Computed values

Hf2CTe (R-3m); r2SCAN-L; volume of the unit cell (hexagonal axes, 12 atoms) 213.8 Å³
VTiZr2S8 (P-3m1); SevenNet-0+D3(BJ) (machine-learned potential); volume of the unit cell (Z = 1) 232.7 Å³
AlCaSiN3 (Cc); r2SCAN; volume of the unit cell (24 atoms) 280.6 Å³
AgCaS2 (P4/mmm); PBEsol; volume of the unit cell (4 atoms) 79.90 Å³
HfS (F-43m); MS1; volume of the unit cell 180.3 Å³; number of formula units Z 4
Cd2Sn2As3P (C2); HSEsol; volume of the unit cell 428.0 Å³; number of atoms in the cell 16; volume per atom 26.75 Å³
SrLuAgSe3 (Cmcm); HSE12+SOC; volume of the unit cell 604.6 Å³; number of formula units Z 4; volume per atom 25.19 Å³
NbLaS4 (P21/c); r2SCAN+rVV10; volume of the unit cell 566.6 Å³; number of formula units Z 4
Pd2Ga (Pnma); MACE-MPA-0 (a learned potential that was trained on PBE), at its own relaxed structure and not DFT's; volume of the unit cell (Z = 4) 180.4 Å³
ilmenite SnCdO3; r2SCAN+rVV10; volume of the unit cell (hexagonal axes) 386.1 Å³; number of atoms in the cell 30
ordered WS0.5Se1.5 (P3m1); GFN1-xTB (tight binding); volume of the unit cell (6 atoms) 109.9 Å³
Pt5InAs (P4/mmm); r2SCAN; volume of the unit cell (7 atoms) 114.9 Å³